Simulation summary

formula & symmetry & theory & result \\
\hline
RhPd5Al6 & Cmmm, no. 65 & DFT (r2SCAN) & unit-cell volume (Z = 2) 337.2 Å³ \\
GeSb2Te4 (GST124) & I-4m2, no. 119 & SevenNet-0 (machine-learned potential) & unit-cell volume 455.7 Å³; number of atoms in the cell 14; volume per atom 32.55 Å³ \\
Mg5LaY2 & I4/mmm & PET-OMAD-S (machine-learned potential) & unit-cell volume 421.6 Å³; number of formula units Z 2 \\
BiSb5Te9 & Cm & r²SCAN+D3(BJ) & unit-cell volume 994.1 Å³; number of atoms in the cell 30 \\
Pt5Ni3 & Cmmm, no. 65 & DFT-PBEsol & unit-cell volume 214.7 Å³; number of atoms in the cell 16 \\
2H-silver & - & rSCAN & unit-cell volume (2 atoms) 34.49 Å³ \\
Ba2Mg12Zn7 & P-6, no. 174 & DFT (r2SCAN) & unit-cell volume (21 atoms) 477.3 Å³; volume per atom 22.73 Å³ \\
Ti4TaPd3 & P4/mmm, no. 123 & PET-MAD-S 1.6 (machine-learned potential) & unit-cell volume 128.3 Å³; number of formula units Z 1 \\
La2Bi2O4TeSe & Pm, no. 6 & DFT (r2SCAN) & unit-cell volume 222.1 Å³; number of atoms in the cell 10; volume per atom 22.21 Å³ \\
Zr2Ti2Ru3N7 & R3m, no. 160 & PET-MAD-S 1.6 (machine-learned potential) & unit-cell volume (hexagonal axes) 432.0 Å³; number of formula units Z 3 \\
LiGeSb & P63mc, no. 186 & DFT (r2SCAN) & unit-cell volume 145.0 Å³; number of atoms in the cell 6 \\
cubic scandia & Ia-3, no. 206 & DFT (r2SCAN) & unit-cell volume 951.2 Å³; number of formula units Z 16 \\
Cu2RhNiAl4 & Pmm2, no. 25 & PET-OMat-S (machine-learned potential) & unit-cell volume (Z = 1) 104.3 Å³ \\
Ta2Al3Si & Fmmm, no. 69 & PET-MAD-S 1.6 (machine-learned potential) & unit-cell volume (24 atoms) 474.8 Å³; volume per atom 19.78 Å³ \\
Sr3As2P & P-62m & PET-OMAD-S (machine-learned potential) & unit-cell volume 348.1 Å³; number of formula units Z 2; volume per atom 29.01 Å³ \\
Bi3Sb2S & P-3m1, no. 164 & BEEF-vdW & unit-cell volume (6 atoms) 186.9 Å³ \\
SiSn & P-6m2, no. 187 & DFT-PBEsol & unit-cell volume 107.1 Å³; number of formula units Z 2; volume per atom 26.78 Å³ \\
Zr4Ta2Si5 & C2/m & BEEF-vdW & unit-cell volume (Z = 2) 433.2 Å³ \\
LaZrTaO6 & P42nm, no. 102 & DFT (r2SCAN) & unit-cell volume 250.8 Å³; number of atoms in the cell 18 \\
BeHg3Te3S & R3m, no. 160 & DFT (r2SCAN) & unit-cell volume (hexagonal axes, 24 atoms) 705.7 Å³ \\
LaScPt2Zn & F222 & DFT (r2SCAN) & unit-cell volume (20 atoms) 416.7 Å³ \\
YRh3Sn2 & P6mm & DFT (r2SCAN) & unit-cell volume (Z = 1) 117.9 Å³; volume per atom 19.65 Å³ \\
Ca6SSe3Te2 & C2/m & SevenNet-0 (machine-learned potential) & unit-cell volume 678.0 Å³; number of formula units Z 2 \\
HgMoO4 & C2/c & r²SCAN+D3(BJ) & unit-cell volume 325.4 Å³; number of formula units Z 4; volume per atom 13.56 Å³ \\
BeTa & Cmcm, no. 63 & DFT-PBEsol & unit-cell volume (8 atoms) 102.6 Å³ \\
Cu2AlGaS2Se2 & C2, no. 5 & MACE-MPA-0 (machine-learned potential) & unit-cell volume 330.6 Å³; number of atoms in the cell 16 \\
SnBiS & C2/m, no. 12 & r²SCAN+rVV10 & unit-cell volume (Z = 4) 362.2 Å³ \\
chalcopyrite CuBSe2 & I-42d & SOGGA11 & unit-cell volume 268.5 Å³; number of formula units Z 4; volume per atom 16.78 Å³ \\
BeHgPbSe4 & Aem2 & MACE-MPA-0 (machine-learned potential) & unit-cell volume (28 atoms) 791.9 Å³ \\
WTiSi3C5 & P3m1 & LAK & unit-cell volume 116.0 Å³; number of formula units Z 1 \\
RbLi4F5 & I41/amd & r²SCAN0 & unit-cell volume 425.2 Å³; number of formula units Z 4; volume per atom 10.63 Å³ \\
alpha-MgH2 & P42/mnm & HSEsol & unit-cell volume (6 atoms) 59.52 Å³; volume per atom 9.920 Å³ \\